Computed values

According to r2SCAN meta-GGA, Na₃AuO₂ [P4₂/mnm, no. 136] (remark: without LO-TO splitting) has a highest zone-center phonon of 609 cm⁻¹.
At the rev-vdW-DF2 level, InGeTe₂ [R3̄m, no. 166] (remark: without LO-TO splitting) shows a highest zone-center phonon of 141 cm⁻¹.
At the r2SCAN meta-GGA level, CdV2O6 [Amm2] (remark: without LO-TO splitting) shows a highest zone-center phonon of 1068 cm⁻¹.
At the r2SCAN meta-GGA level, ScSnF7 [P21/c] (remark: without LO-TO splitting) shows a highest zone-center phonon of 671 cm⁻¹.
At the PET-OMat-S (machine-learned potential) level, Tl₃NaS₂ [P4̄m2, no. 115] (remark: without LO-TO splitting) shows a highest zone-center phonon of 161 cm⁻¹.
At the HSE06 hybrid DFT level, ZrSi₂C₃ [Imm2, no. 44] (+3% uniaxial strain along [010], other dimensions held) (remark: without LO-TO splitting) shows a highest zone-center phonon of 785 cm⁻¹.
At the GGA-PBEsol level, HgSbP [P3m1] (remark: without LO-TO splitting) shows a highest zone-center phonon of 257 cm⁻¹.
According to SevenNet-l3i5 (machine-learned potential), ZrCu₈ [I4/mmm, no. 139] (remark: without LO-TO splitting) has a highest zone-center phonon of 208 cm⁻¹.
According to HSE06 hybrid DFT, SrPd₂SnP [I4mm, no. 107] (remark: without LO-TO splitting) has a highest zone-center phonon of 246 cm⁻¹.
At the r2SCAN meta-GGA level, Zr₂(AsO₄)₂(SO₄) [Cc, no. 9] (remark: without LO-TO splitting) shows a highest zone-center phonon of 1194 cm⁻¹.
At the GGA-PBEsol level, Ru2CoAl4 [R-3m] (-1% uniaxial strain along [11-20]) (remark: without LO-TO splitting) shows a highest zone-center phonon of 360 cm⁻¹.
According to EAM (force field), D022 TaPd₃ [I4/mmm, no. 139] (+3% biaxial strain in the (001) plane) (remark: without LO-TO splitting) has a highest zone-center phonon of 193 cm⁻¹.